Calculated properties

Crystal	Symmetry	Case	Theory	Remark	Result
CsRu(PO4)2	R-3	-	DFT (r2SCAN)	-	hole effective mass in the ab plane 3.2 m_e; m*<sub>h</sub>,∥c 31 m_e
seligmannite (PbCuAsS<sub>3</sub>)	-	-	DFT (r2SCAN)	-	K<sub>0</sub> 31 GPa
Cs<sub>3</sub>Er<sub>2</sub>I<sub>9</sub>	P6<sub>3</sub>/mmc	-	r2SCAN+rVV10	4f levels left out	energy above hull (E<sub>hull</sub>) 0.0 meV atom⁻¹; theoretical density 4.96 g/cc; formation energy per atom including spin-orbit coupling -1.703 eV per atom
BaBi<sub>2</sub>B<sub>4</sub>O<sub>10</sub>	P2<sub>1</sub>/c	H<sub>i</sub>, defect formation energy minimized over growth conditions	r2SCAN with HSE06 band edges	-	formation energy at the VBM for charge state +1 -1.35 eV; formation energy at the VBM for charge state 0 2.41 eV; formation energy at the VBM for charge state -1 4.88 eV
double perovskite Sr<sub>2</sub>AlNbO<sub>6</sub>	-	-	DFT-PBEsol	-	cell volume per atom 11.7 Å³ per atom
Sc2SbS	R3m	-	PBEsol+SOC	-	density of electronic states g(E) within roughly 0.2 eV on either side of the Fermi level 0.660 states/eV per atom; average Fermi velocity 2.840 10⁵ m/s
TaRh2	Cmmm	-	WC	doubtful: it includes the strain energy of another functional's geometry	ΔH<sub>f</sub> -0.60 eV per atom
CoAsTe	Pmn2<sub>1</sub>	-	DFT (r2SCAN)	-	Co 3d projected DOS at the Fermi level (states/eV per Co atom) 0.25; As 4s projected DOS at the Fermi level (states/eV per As atom) 0.021; As 4p projected DOS at the Fermi level (states/eV per As atom) 0.079; Te 5s projected DOS at the Fermi level (states/eV per Te atom) 0.019; Te 5p projected DOS at the Fermi level (states/eV per Te atom) 0.095
NaLiMnCl<sub>4</sub>	Imma	-	r2SCAN+U	-	energy above hull (E<sub>hull</sub>) 15 meV atom⁻¹; theoretical density 2.39 g/cc
NbWSSe<sub>3</sub>	P3m1	+0.8% (0001) biaxial strain	HSEsol	-	theoretical bandgap 0.00 eV
NaGaH<sub>4</sub>	P2<sub>1</sub>/c	-	r2SCANh	-	first-stage gravimetric H<sub>2</sub> release capacity 2.08 %
wurtzite BeO	P6<sub>3</sub>mc	Ru hopping between interstitial positions, charge state +2	hybrid DFT (HSE06)	-	energy barrier for three-dimensional migration 3.26 eV
HgOsBr<sub>6</sub>	C2/c	-	r2SCAN+rVV10	-	Hg 5d orbital occupancy per atom 10; centre of gravity of the occupied Hg 5d states with respect to the top of the valence band -6.18 eV; Os 5d orbital occupancy per atom 6.3; centre of gravity of the occupied Os 5d states with respect to the top of the valence band -2.79 eV; Br 4p orbital occupancy per atom 5.3; centre of gravity of the occupied Br 4p states with respect to the top of the valence band -2.40 eV
AsP<sub>5</sub>	Cm	at T = 600 K	r2SCAN+rVV10	-	lattice thermal conductivity 9.1 W m⁻¹ K⁻¹; lattice thermal conductivity κ<sub>l</sub> in the absence of isotopic disorder 9.1 W m⁻¹ K⁻¹; lattice contribution to the thermal conductivity with 100 nm grains 6.4 W m⁻¹ K⁻¹; lattice contribution to the thermal diffusivity 4.7 mm²/s; volumetric heat capacity at constant volume 1.92 MJ/(m³ K); heat-capacity-weighted anharmonic linewidth-to-frequency ratio in percent 1.3
Ba2ScSb2	Ibam	-	hybrid DFT (HSE06)	-	largest absolute integrated magnetization in any Sc atomic sphere 0.48 μB
LuTaN2O	Ima2	on the lattice of LaTaN2O	DFT (r2SCAN)	-	lowest optical phonon frequency at Γ (imaginary shown as negative) 58.88 1/cm; average high-frequency dielectric constant 7.785; n<sub>avg</sub> (long-wavelength limit, mean over directions) 2.790